[r²SCAN] monoclinic KFeCr2O8 (C2/m), Cr(i) (q = 0) center, cell size N_atoms = 36 (remark: not the ground state): largest host-atom relaxation distance = 0.673 Å
[r²SCAN] cubic IrPtGe (F-43m), Pt(i) (q = 0) center, cell size N_atoms = 24: largest host-atom relaxation distance = 0.100 Å
[r2SCAN+D3(BJ)] Pt5Se7Te3 (Cm), neutral Se interstitial, 45-atom cell: largest host-atom relaxation distance = 0.859 Å
[r²SCAN] trigonal BaVAsO6 (P312), As(i) (q = 0) center, cell size N_atoms = 27: largest host-atom relaxation distance = 0.412 Å